HSE06 with spin–orbit coupling run on AlZrSbO6 (P42nm, #102), hole carriers finished: Seebeck coefficient at 600 K (doping 1e+18 per cm³) = 650 μV/K, Seebeck coefficient at 600 K (doping 1e+19 per cm³) = 452 μV/K, Seebeck coefficient at 600 K (doping 1e+20 per cm³) = 258 μV/K, Seebeck coefficient at 600 K (doping 1e+21 per cm³) = 94 μV/K
r2SCAN run on Co2Ni3As2 (cobalt nickel arsenide), (010)-cut slab, roughly 11 angstroms thick, using the ordered phase's crystallographic axes (remark: doubtful: the cell isn't fully relaxed) finished: net moment = 0.45 μB per atom